Task: estimate the r2SCAN result for LaEuPd4P4 (space group P4/mmm).
Answer: net magnetic moment μ 0.00 μB per atom